Within r2SCAN, monoclinic AlBN2 (P21/c, #14) is found to have a volume of the conventional unit cell of 153.9 Å³ and a number of atoms in the cell of 16.

tetragonal Cu2NF (P-4m2, #115) was studied in revPBE, where its cell volume (Z = 1) equals 50.03 Å³ and its volume per atom equals 12.51 Å³.

Within r2SCAN+U+rVV10, monoclinic CoGa2I8 (C2/m, #12) is found to have a unit cell volume of 835.8 Å³ and a number of formula units Z of 2.

cubic Rb2LiIrBr6 (Fm-3m, #225) was studied in r2SCAN+rVV10, where its unit cell volume (Z = 4) equals 1126 Å³.

orthorhombic Ba2BeBiN (Cmcm, #63) was studied in r2SCAN, where its unit cell volume equals 752.4 Å³ and its number of atoms in the cell equals 20.

Within r2SCAN+rVV10, monoclinic Sc2(SeO3)2(SeO4) (P21/c, #14) is found to have a unit cell volume (60 atoms) of 865.2 Å³.

Within r2SCAN, cubic PdGa2 (Fm-3m, #225) is found to have a unit cell volume of 207.5 Å³ and a number of formula units Z of 4.

CaScPt2Al (I-4m2) was studied in r2SCAN, where its conventional cell volume (Z = 2) equals 204.1 Å³.

Within r2SCAN, monoclinic WNiRu (P21/m, #11) is found to have a unit cell volume of 159.4 Å³, a number of formula units Z of 4 and a volume per atom of 13.28 Å³.

Au was studied in PBEsol, where its unit cell volume equals 67.91 Å³, its number of atoms in the cell equals 4 and its volume per atom equals 16.98 Å³.

Within r2SCAN, tetragonal MnFePt3Ni3 (P-4m2, #115) is found to have a volume of the unit cell (8 atoms) of 104.5 Å³.

PdRhIn2 (P4/mmm) was studied in r2SCAN, where its cell volume (4 atoms) equals 67.81 Å³.